With AM05, we obtain for celestine (SrSO4) a unit-cell volume of 312.2 Å³, a number of atoms in the cell of 24 and a volume per atom of 13.01 Å³. With DFT (PBEsol), we obtain for CoCuAl2 (P4/mmm, No. 123) a conventional cell volume of 48.01 Å³ and a number of formula units Z of 1. With r2SCAN meta-GGA, we obtain for Li2HgAl2S5 (C2, No. 5) a volume of the conventional unit cell (20 atoms) of 416.8 Å³. Calculations on AtIBr2 (Cmc21) with PET-MAD-S 1.6+D3(BJ) (machine-learned potential) (remark: doubtful: it relaxed to a cell whose proportions differ from the given one's by over 8%) yield a conventional cell volume (16 atoms) of 664.4 Å³. Calculations on PbAl2ZrO6 (P4/mmm) with AM05 yield a cell volume V (10 atoms) of 101.0 Å³ and a volume per atom of 10.10 Å³. Calculations on Sr2NbO4 (I4/mmm, No. 139) with r2SCAN meta-GGA yield a unit cell volume of 204.4 Å³, a number of formula units Z of 2 and a volume per atom of 14.60 Å³. With optPBE-vdW, we obtain for PtPdSe4 (P-1, No. 2) a volume of the unit cell of 128.5 Å³ and a number of formula units Z of 1. With MACE-MPA-0 (machine-learned potential), we obtain for RhAl2 (Fm-3m, No. 225) a volume of the conventional unit cell (12 atoms) of 202.2 Å³. With r2SCAN meta-GGA, we obtain for RbLiHfSe3 (Cmcm, No. 63) a unit cell volume of 618.2 Å³ and a number of atoms in the cell of 24. Calculations on Li5Ni4CoO10 (C2/m, No. 12) with r²SCAN+U yield a cell volume V (40 atoms) of 331.6 Å³. With r2SCAN meta-GGA, we obtain for WMo8 (I4/mmm, No. 139) a volume of the unit cell (Z = 2) of 282.1 Å³ and a volume per atom of 15.67 Å³. With r2SCAN meta-GGA, we obtain for Fe2Ga2GeN5 (C2, No. 5) a cell volume V of 227.2 Å³ and a number of atoms in the cell of 20. Calculations on CaMgPd2Si2 (P-3m1, No. 164) with DFT (PBEsol) yield a volume of the conventional unit cell of 107.1 Å³ and a number of atoms in the cell of 6. Calculations on TiSi2C3 (P3m1) with r2SCAN meta-GGA yield a unit-cell volume (6 atoms) of 67.43 Å³. With DFT (PBEsol), we obtain for SrMgAu2Si2 (P-3m1, No. 164) a unit cell volume of 119.0 Å³ and a number of formula units Z of 1. Calculations on BeSiN2 (I-42d, No. 122) with r2SCAN meta-GGA yield a unit-cell volume (Z = 8) of 276.2 Å³. Calculations on Sr2LuSbO6 (C2/m, No. 12) with r2SCAN meta-GGA yield a unit-cell volume (20 atoms) of 275.0 Å³. With DFT (PBEsol), we obtain for SrCaNi4As4 (C2/m, No. 12) a cell volume of 332.1 Å³, a number of formula units Z of 2 and a volume per atom of 16.61 Å³. Calculations on Y2Ge2O7 (C2/m, No. 12) with r²SCAN+rVV10 yield a volume of the conventional unit cell (22 atoms) of 307.3 Å³. Calculations on PbSnF2Br2 (P4mm, No. 99) with r2SCAN meta-GGA yield a unit cell volume (Z = 1) of 132.9 Å³. With SevenNet-0 (machine-learned potential), we obtain for CaS3 (Pmm2) a conventional cell volume of 85.48 Å³ and a number of atoms in the cell of 4. Calculations on Pr2Ni2O3N (Fmmm, No. 69) with SevenNet-l3i5 (machine-learned potential) (remark: doubtful: it relaxed to a cell whose proportions differ from the given one's by over 8%) yield a unit cell volume of 419.0 Å³ and a number of atoms in the cell of 32. With DFT (PBE), we obtain for ScIr3H (Pm-3m, No. 221) a unit cell volume of 63.80 Å³ and a number of formula units Z of 1. With DFT-LDA, we obtain for NaInO2 (R-3m, No. 166) a cell volume V (hexagonal axes, Z = 3) of 142.8 Å³. Calculations on SrSnZr2O6 (Pmm2) with MACE-MPA-0 (machine-learned potential) yield a unit cell volume (10 atoms) of 150.3 Å³. With r²SCAN+rVV10, we obtain for LiBaAlSb2 (I-4m2) a unit cell volume of 277.2 Å³ and a number of atoms in the cell of 10. Calculations on CoGaGe (F-43m, No. 216) with r2SCAN meta-GGA yield a unit cell volume of 174.1 Å³, a number of atoms in the cell of 12 and a volume per atom of 14.51 Å³. With DFT-LDA, we obtain for GaY2BN4 (Pm) a unit cell volume of 91.32 Å³, a number of formula units Z of 1 and a volume per atom of 11.41 Å³. Calculations on BeZnTe2 (Pmn2_1, No. 31) with vdW-DF2 yield a unit cell volume (Z = 2) of 223.3 Å³. With DFT (PBE), we obtain for InBN2 (R-3m, No. 166) a cell volume V (hexagonal axes, 12 atoms) of 109.5 Å³. Calculations on Ti5Zn2Ga (I4/mmm, No. 139) with r2SCAN meta-GGA yield a volume of the conventional unit cell of 253.8 Å³, a number of atoms in the cell of 16 and a volume per atom of 15.86 Å³. Calculations on ordered Sn0.5Ge0.5O (Cm, No. 8) with rVV10 yield a unit cell volume (16 atoms) of 272.9 Å³.